First-principles data

| formula | space group | system | functional | remark | specific surface energy [J m⁻²] | lab value |
|---|---|---|---|---|---|---|
| WSi(110) surface | P2_13 | - | DFT-r2SCAN | - | 2.3 | - |
| BaSiAs2(102) surface | I-42d | - | r2SCAN+rVV10 | - | 0.8 | - |
| magnesium(100) surface | I4/mmm | Mg-terminated, with Mg beneath | DFT-r2SCAN | - | 0.8 | Mg (P63/mmc): mean surface energy = 0.79 J/m² |
| Pt2SnSb3(110) surface | Pm | - | DFT-r2SCAN | - | 0.8 | - |
| CaZn4Se5(111) surface | P2_13 | - | r2SCAN+rVV10 | - | 0.6 | - |
| HfNiGa(11-21) surface | P-62m | non-spin-polarized | DFT-r2SCAN | - | 2.0 | - |
| Zr3IrGa5 | P-62m | (10-10) surface, 17.2 Å film | DFT-r2SCAN | - | 1.5 | - |
| Ta4CoC2(10-12) surface | P6_3/mmc | - | DFT-r2SCAN | perhaps lowered by a distortion | 2.7 | - |
| Zr2Sn(11-21) surface | P-62m | - | DFT-r2SCAN | - | 1.6 | - |
| V2TaNbO8(010) surface | Immm | 9.8 Å thick | DFT-PBEsol | - | 1.0 | - |
| LaSc2Al3(110) surface | P4/mmm | 12.2 Å thick | HSE12s+SOC | doubtful: it includes the strain energy of another functional's geometry | 1.1 | - |
| NaPd6As4(20-21) surface | P-6m2 | - | DFT-r2SCAN | - | 0.7 | - |